SiICl2 in #14; HSE06; calculated energy band gap: 4.64 eV